{"formula": "Rb2AgLuCl6", "sg": "Fm-3m", "xc": "r2SCAN+rVV10", "ΔE(VB1–VB2) [eV]": 0.00}
{"formula": "Cd3O2S", "sg": "Cc, #9", "xc": "r2SCAN", "ΔE(VB1–VB2) [eV]": 0.03}
{"formula": "TaBiCa2O6", "sg": "P21/m, #11", "xc": "r2SCAN", "ΔE(VB1–VB2) [eV]": 0.93}
{"formula": "CeI4O12", "sg": "P42/n, #86", "xc": "r2SCAN+rVV10", "ΔE(VB1–VB2) [eV]": 0.00}
{"formula": "PdSrF6", "sg": "R-3m, #166", "xc": "r2SCAN", "ΔE(VB1–VB2) [eV]": 0.08}
{"formula": "CdK2CsCl5", "sg": "Immm, #71", "xc": "r2SCAN+rVV10", "ΔE(VB1–VB2) [eV]": 0.09}
{"formula": "ThSiO4", "sg": "I41/amd, #141", "xc": "r2SCAN", "ΔE(VB1–VB2) [eV]": 0.00}
{"formula": "Ra2Mg(BO3)2", "sg": "R-3m", "xc": "r2SCAN", "ΔE(VB1–VB2) [eV]": 0.19}
{"formula": "C18H20N6O6", "sg": "P-1, #2", "xc": "r2SCAN+rVV10", "ΔE(VB1–VB2) [eV]": 0.03}
{"formula": "WLa3N5", "sg": "I4/mcm, #140", "xc": "r2SCAN", "ΔE(VB1–VB2) [eV]": 0.00}
{"formula": "C11H8N2", "sg": "Fdd2, #43", "xc": "r2SCAN+rVV10", "ΔE(VB1–VB2) [eV]": 0.00}
{"formula": "Cs4HCl2F", "sg": "P2/m, #10", "xc": "r2SCAN+rVV10", "ΔE(VB1–VB2) [eV]": 1.96}
{"formula": "HfCuAgSe3", "sg": "Cmcm, #63", "xc": "r2SCAN", "ΔE(VB1–VB2) [eV]": 0.23}
{"formula": "SmKTe2", "sg": "R-3m, #166", "xc": "r2SCAN+rVV10", "ΔE(VB1–VB2) [eV]": 0.00}
{"formula": "Ca3MgNb2O9", "sg": "P21/c", "xc": "r2SCAN", "ΔE(VB1–VB2) [eV]": 0.00}
{"formula": "Ag5Na3Cl8", "sg": "R-3m, #166", "xc": "r2SCAN", "ΔE(VB1–VB2) [eV]": 0.00}
{"formula": "Al2Ba3As4", "sg": "C2/c, #15", "xc": "r2SCAN+rVV10", "ΔE(VB1–VB2) [eV]": 0.20}
{"formula": "C9H9CrNO7", "sg": "Cc, #9", "xc": "r2SCAN+rVV10", "ΔE(VB1–VB2) [eV]": 0.00}
{"formula": "Sn2RbCs2Br7", "sg": "I4/mmm, #139", "xc": "r2SCAN+rVV10", "ΔE(VB1–VB2) [eV]": 0.36}
{"formula": "Li2Rb2GeO4", "sg": "P-1, #2", "xc": "r2SCAN", "ΔE(VB1–VB2) [eV]": 0.01}
{"formula": "Sr3OTe2", "sg": "C2/c", "xc": "r2SCAN+rVV10", "ΔE(VB1–VB2) [eV]": 0.00}
{"formula": "PtTlLiO4", "sg": "Imma, #74", "xc": "r2SCAN", "ΔE(VB1–VB2) [eV]": 0.10}
{"formula": "alpha-VBiPbO5", "xc": "r2SCAN", "ΔE(VB1–VB2) [eV]": 0.19}
{"formula": "MgSe2", "sg": "C2/m", "xc": "r2SCAN+rVV10", "ΔE(VB1–VB2) [eV]": 0.59}